First-principles data

- Rb2TbYO4 in P-3m1, O vacancy, site 2d at 1/3 2/3 0.59: r²SCAN with HSE06 band edges (remark: further charges may be stable; 4f levels left out) (2+/+) thermodynamic transition level above the valence band edge 2.50 eV, (2+/+) thermodynamic transition level below the conduction band edge 2.80 eV, (+/0) thermodynamic transition level above the valence band edge 4.15 eV, (+/0) thermodynamic transition level below the conduction band edge 1.16 eV
- monoclinic TiMnO₄ in P2/c, neutral vacant Mn site (Va_Mn), 24-atom cell: BEEF-vdW (remark: not the ground state) total spin moment ms of the cell 5 μ_B, maximum local spin moment 2.501 μ_B
- Lu2Ir3Si5 in Ibam: r²SCAN unscreened plasma frequency 2.58 eV, RMS Fermi velocity 3.69 ×10⁵ m/s, interconnect figure of merit ρλ 29.3 ×10⁻¹⁶ Ω m², lowest plasma frequency ωp 2.35 eV, largest principal plasma frequency 2.94 eV, resistivity scaling figure of merit ρλ for the best axis 24.3 ×10⁻¹⁶ Ω m²
- monoclinic CoSF in P2/m, at 600 K: r²SCAN phonon frequency below which 50% of the heat is carried for a grain size of 100 nm 106 cm-1, phonon frequency below which 90% of the heat is carried for a grain size of 100 nm 223 cm-1